Simulation summary

Compound; Symmetry; System; Functional; Result
SrSiN2; P21/c; -; r2SCAN meta-GGA; "hole effective mass along b 0.81 m_0; mh at 3° to [001] 0.93 m_0; effective hole mass along a direction tilted 3° from the normal to the b–c plane 7.6 m_0"
Lu0.5Bi1.5Ru2O7; Fd-3m; random alloy; r2SCAN meta-GGA; volume 12.4 Å³/atom
ZnAl2O4(110) on top of SnO2(100); -; -; r²SCAN+rVV10 with HSE06 band edges; "valence-band edge of ZnAl2O4 above that of SnO2 0.740 eV; conduction-band edge of ZnAl2O4 above that of SnO2 3.93 eV"
Al4 As2 N1 P1; R3m; -; HSE12s; lowest q = 0 optical phonon frequency ν_opt (minus sign if imaginary) 67.32 cm-1